DFT-PBEsol predicts that pyrite-type OsSe2 (remark: without LO-TO splitting) has an ω_max(Γ) of 276 cm-1. r2SCAN+rVV10 predicts that ReTe2 (space group P21/c) has a mass per unit volume of 10.63 g cm⁻³, a signed distance to the hull of all other phases (positive above) of 136 meV per atom and a cohesive energy of the solid of 4.37 eV/atom. Experiment gives ReTe2 (orthorhombic, Pbca) a density of 9.712 g/cm³ (calculated from lattice constants). hybrid DFT (HSE06) gives VO(AsO4) (space group P4/n) a calculated smallest direct band-gap energy Eg,dir of 3.89 eV. PW91 gives a 2D sheet of PtS2 (space group P-3m1) (3-layer slab) (remark: doubtful: it includes the strain energy of another functional's geometry) a cleaving energy of -0.2 J/m^2. r2SCAN+rVV10 predicts that AsTeI (space group C2/m) has a calculated Kane energy parameter of the lowest vertical band-to-band transition of 0.00 eV. perturbation theory for the dielectric response (r2SCAN) gives ordered BiI2.5Cl0.5 (space group Cm) a high-frequency dielectric constant ε∞ used in the polaron model of 5.44. PET-OMAD, quasi-harmonic to first order, on a structure that the potential relaxed and DFT didn't predicts that LiPd3H4 (space group Pm-3m) has a linear thermal expansion coefficient αc at 300 K calculated with a machine learning interatomic potential of 13.8 10⁻⁶/K. DFT (r2SCAN) predicts that AuInBi (space group F-43m) has a volume of 27 Å3/atom. r2SCAN+rVV10 predicts that K2RuCl6 (space group I4/mmm) has a mass per unit volume of 2.90 g cm⁻³, a signed distance to the hull of all other phases (positive above) of -73 meV per atom and a cohesive energy of the solid of 3.37 eV/atom. In experiments on K2RuCl6 (Fm-3m), the density is 2.782 g/cm³. G₀W₀@r2SCAN predicts that ZnF2 (space group Pbcn) has a minimum direct gap from r²SCAN-based G₀W₀ of 8.07 eV and a minimum direct gap minus fundamental gap from G0W0 on top of r2SCAN of 0.02 eV. Measurements on ZnF2 (P42/mnm) find a band gap of 7.0 eV. r2SCAN with independent particles and HSE06's gap, at long wavelengths predicts that B4P4N4Se3 (space group C2/m) has a static birefringence Δn (IPA) of 0.091 and a long-wavelength refractive index (IPA) of 2.10. DFT (r2SCAN) gives BiPd6Te3 (space group C2/m) a mass per unit volume of 10.15 g cm⁻³, a cohesive energy of the solid of 3.70 eV/atom and a density of states at the Fermi level of 0.51 per eV per atom.